When MgPd5 [Cmmm] is calculated with TASK, the density of states within about 0.2 eV of the Fermi level is 0.923 states/eV per atom.

When the (100) surface of SrSe2O5 [P-1] (ending in O over O and 2 Se) is calculated with r2SCAN, the surface energy is 0.36 J/m².